Simulation summary

Compound  Symmetry  Method  Magnetic anisotropy energy density [MJ/m³]  Magneto-crystalline anisotropy energy E_MCA [meV per magnetic atom]  Magnetocrystalline anisotropy field μ₀H_A [T]  Hardness parameter κ  BH_max limit [kJ/m³]  Spin-only magnetisation [T]
Hf2MnFe3  P6_3/mmc  r2SCAN with spin–orbit coupling  1.22  0.17  3.2  1.30  181  0.95